First-principles data

Within MACE-MPA-0 (machine-learned potential), BaCaP2As2 (P-1) is found to have a cell volume of 306.5 Å³ and a number of formula units Z of 2.

Within PET-OMAD-S+D3(BJ) (machine-learned potential), BaSrCa4P2Sb2 (I4mm) is found to have a cell volume (20 atoms) of 667.6 Å³ and a volume per atom of 33.38 Å³.

Ti4PdCu (P4/mmm) was studied in vdW-DF3-opt1, where its cell volume (Z = 1) equals 91.54 Å³.

Within SCAN+rVV10, Ca4SeSF4 (C2/m) is found to have a cell volume of 354.2 Å³ and a number of formula units Z of 2.